Computed values

1. ZrS<sub>2</sub> (zirconium(IV) sulfide) (R-3m, No. 166), freestanding sheet, number of layers: 3: r²SCAN+D3(BJ) m<sub>h</sub>* (harmonic average over directions) 0.309 mₑ
2. Cu<sub>2</sub>HfSe<sub>3</sub> (P2<sub>1</sub>/m, No. 11): DFT (PBEsol) (remark: doubtful: the gap is so narrow that the bands may be inverted) m<sub>h</sub>* (harmonic average over directions) 0.324 mₑ
3. Ga<sub>4</sub>Sn<sub>2</sub>TeS (I-4, No. 82): TM (remark: doubtful: the gap is so narrow that the bands may be inverted) m<sub>h</sub>* (harmonic average over directions) 0.076 mₑ
4. Mg<sub>5</sub>HgSTe<sub>5</sub> (Pmm2, No. 25), same cell size and shape as Cd<sub>5</sub>HgSTe<sub>5</sub>: r2SCAN meta-GGA m<sub>h</sub>* (harmonic average over directions) 0.524 mₑ
5. KRb3Li4Te4 (I4mm), -1.5% biaxial strain in the (001) plane, other dimensions held: r2SCAN meta-GGA (remark: doubtful) m<sub>h</sub>* (harmonic average over directions) 0.816 mₑ
6. SrPtF<sub>6</sub> (Fm-3m, No. 225), (001) in-plane biaxial strain of +3%: r2SCAN meta-GGA (remark: doubtful) m<sub>h</sub>* (harmonic average over directions) 7.154 mₑ
7. Pb4Se2STe (Cmmm): LAK (remark: doubtful) m<sub>h</sub>* (harmonic average over directions) 0.184 mₑ
8. SnGe3Se4 (Pm): mTASK m<sub>h</sub>* (harmonic average over directions) 0.395 mₑ
9. TlVF<sub>8</sub> (Amm2, No. 38), uniaxial strain ε = +1% along [001]: rSCAN (remark: doubtful) m<sub>h</sub>* (harmonic average over directions) 0.903 mₑ
10. In<sub>2</sub>TiBr<sub>2</sub>I<sub>4</sub> (C2/m, No. 12): r2SCAN meta-GGA m<sub>h</sub>* (harmonic average over directions) 0.632 mₑ
11. LiMgBi (P6<sub>3</sub>mc, No. 186): HLE16 m<sub>h</sub>* (harmonic average over directions) 0.094 mₑ
12. Sn<sub>2</sub>Hg<sub>2</sub>ZnS<sub>5</sub> (R3m, No. 160): HLE17 m<sub>h</sub>* (harmonic average over directions) 0.459 mₑ
13. Na2SiMoN4 (I-4), +1.5% biaxial strain in the (001) plane: HSE06 hybrid DFT (remark: doubtful) m<sub>h</sub>* (harmonic average over directions) 1.665 mₑ
14. ScIn<sub>3</sub>BN<sub>5</sub> (R3m, No. 160): r2SCAN meta-GGA m<sub>h</sub>* (harmonic average over directions) 0.501 mₑ
15. NaZnAsO<sub>4</sub> (sodium zinc arsenate) (I-4, No. 82): DFT (PBEsol) (remark: doubtful: two programs disagree under PBEsol) m<sub>h</sub>* (harmonic average over directions) 5.597 mₑ
16. H<sub>2</sub>GaCl<sub>5</sub> (P1, No. 1): HSE06+D3 (remark: doubtful) m<sub>h</sub>* (harmonic average over directions) 5.163 mₑ
17. KNbS<sub>2</sub> (P-6m2, No. 187): MVS m<sub>h</sub>* (harmonic average over directions) 0.518 mₑ
18. CaMgPH (R-3m, No. 166), +2% (0001) biaxial strain, out-of-plane dimension fixed: HLE17 m<sub>h</sub>* (harmonic average over directions) 0.676 mₑ
19. RbMgH2F (P4/mmm): r²SCAN-L m<sub>h</sub>* (harmonic average over directions) 0.706 mₑ
20. β-sodium azide: rMS-RPBEl m<sub>h</sub>* (harmonic average over directions) 2.604 mₑ
21. CrGeF6 (R-3): HISS m<sub>h</sub>* (harmonic average over directions) 4.446 mₑ, maximum local spin moment 3.410 μB
22. ScGa<sub>2</sub>AlN<sub>4</sub> (Pmm2, No. 25): DFT (PBEsol) m<sub>h</sub>* (harmonic average over directions) 1.414 mₑ, Voigt–Reuss–Hill shear modulus 74.86 GPa, E<sub>VRH</sub> 196.7 GPa, median optical transition energy 6.383 eV, Poisson's ratio (Hill) 0.314
23. NaCaLaBr<sub>6</sub> (P3, No. 143): vdW-DF2 (remark: doubtful) m<sub>h</sub>* (harmonic average over directions) 2.572 mₑ
24. Sr<sub>2</sub>SnO<sub>4</sub> (distrontium stannate) (P4<sub>2</sub>/ncm, No. 138), +3.6% (001) biaxial strain, out-of-plane dimension fixed: DFT (PBEsol) m<sub>h</sub>* (harmonic average over directions) 6.504 mₑ, strain-induced change in total energy 25.92 meV per atom, ⟨σ<sub>∥</sub>⟩ (tension positive) 7.403 GPa